VTiN(0 0 1) slab (#129), slab: large by RPBE => F adsorption energy (RPBE) -0.988 eV